First-principles data

Compound	Symmetry	Case	Functional	Remark	Result
ordered MgTe0.75Se0.25	R3m	p-type conduction	HSE06 + spin-orbit coupling	-	peak relaxation-time-normalized power factor at room temperature 4.0 ×10¹⁰ W/(m K² s); peak relaxation-time-normalized power factor at 600 K 14 ×10¹⁰ W/(m K² s); peak relaxation-time-normalized power factor at 900 K 26 ×10¹⁰ W/(m K² s)
MgZn2S3	Cmc21	holes	r2SCAN + spin-orbit coupling	-	peak relaxation-time-normalized power factor at room temperature 13 ×10¹⁰ W/(m K² s); peak relaxation-time-normalized power factor at 600 K 37 ×10¹⁰ W/(m K² s); peak relaxation-time-normalized power factor at 900 K 58 ×10¹⁰ W/(m K² s)
Mg2SnSiP4	I-4	holes	HSE06 + spin-orbit coupling	-	maximum power factor per unit relaxation time (PF/τ) for Seebeck magnitudes ≥ 100 μV/K at room temperature 22 ×10¹⁰ W/(m K² s)
BiInSe2	R3m	holes	HSE06 + spin-orbit coupling	-	peak relaxation-time-normalized power factor at room temperature 19 ×10¹⁰ W/(m K² s); peak relaxation-time-normalized power factor at 600 K 62 ×10¹⁰ W/(m K² s); peak relaxation-time-normalized power factor at 900 K 110 ×10¹⁰ W/(m K² s)
BaSr3Si2	Pmc21	holes	r2SCAN + spin-orbit coupling	The undoped crystal's own electrons and holes change the coefficient by 10 μV/K or more up to 10¹⁹ per cm³ at 600 K and up to 10²⁰ at 900 K, and the second set's often at heavier doping and lower temperature too. Those values, of which some even have their sign reversed, hang on the gap, and on giving electrons and holes the same relaxation time. r2SCAN usually makes a gap too narrow. HSE06 gives these bands a gap of 0.56 eV	peak relaxation-time-normalized power factor at room temperature 4.6 ×10¹⁰ W/(m K² s)
strontium metavanadate	Pnma	p-type conduction	r2SCAN + spin-orbit coupling	The holes are so heavy that they may hop rather than move in bands, which the calculation assumes	peak relaxation-time-normalized power factor at room temperature 8.6 ×10¹⁰ W/(m K² s); peak relaxation-time-normalized power factor at 600 K 13 ×10¹⁰ W/(m K² s); peak relaxation-time-normalized power factor at 900 K 15 ×10¹⁰ W/(m K² s)
BaSbO4B	Pnma	electrons as charge carriers	HSE06 + spin-orbit coupling	-	maximum power factor per unit relaxation time (PF/τ) for Seebeck magnitudes ≥ 100 μV/K at room temperature 11 ×10¹⁰ W/(m K² s)
NaAu(IO3)4	P1	holes	r2SCAN + spin-orbit coupling	The holes are so heavy that they may hop rather than move in bands, which the calculation assumes	peak relaxation-time-normalized power factor at room temperature 6.3 ×10¹⁰ W/(m K² s); peak relaxation-time-normalized power factor at 600 K 6.2 ×10¹⁰ W/(m K² s); peak relaxation-time-normalized power factor at 900 K 6.5 ×10¹⁰ W/(m K² s)
AlGaMgTe4	I-4	electrons as charge carriers	r2SCAN + spin-orbit coupling	-	maximum power factor per unit relaxation time (PF/τ) for Seebeck magnitudes ≥ 100 μV/K at room temperature 2.4 ×10¹⁰ W/(m K² s); maximum power factor per unit relaxation time (PF/τ) for Seebeck magnitudes ≥ 100 μV/K at 600 K 6.5 ×10¹⁰ W/(m K² s); maximum power factor per unit relaxation time (PF/τ) for Seebeck magnitudes ≥ 100 μV/K at 900 K 21 ×10¹⁰ W/(m K² s)
InAgTeSe	I212121	p-type conduction	HSE06 + spin-orbit coupling	-	peak relaxation-time-normalized power factor at room temperature 5.8 ×10¹⁰ W/(m K² s); peak relaxation-time-normalized power factor at 600 K 17 ×10¹⁰ W/(m K² s); peak relaxation-time-normalized power factor at 900 K 32 ×10¹⁰ W/(m K² s)
anti-K2NiF4-type Bi2Ca4O	-	p-type conduction	r2SCAN + spin-orbit coupling	The undoped crystal's own electrons and holes change the coefficient by 10 μV/K or more up to 10¹⁸ per cm³ at 900 K, and the second set's often at heavier doping and lower temperature too. Those values hang on the gap, and on giving electrons and holes the same relaxation time. r2SCAN usually makes a gap too narrow. HSE06 gives these bands a gap of 0.87 eV	peak relaxation-time-normalized power factor at room temperature 4.1 ×10¹⁰ W/(m K² s); peak relaxation-time-normalized power factor at 600 K 11 ×10¹⁰ W/(m K² s); peak relaxation-time-normalized power factor at 900 K 19 ×10¹⁰ W/(m K² s)
Cd4Al6O12Te	I-43m	holes	HSE06 + spin-orbit coupling	The holes are so heavy that they may hop rather than move in bands, which the calculation assumes	peak relaxation-time-normalized power factor at room temperature 4.4 ×10¹⁰ W/(m K² s); peak relaxation-time-normalized power factor at 600 K 2.9 ×10¹⁰ W/(m K² s); peak relaxation-time-normalized power factor at 900 K 2.1 ×10¹⁰ W/(m K² s)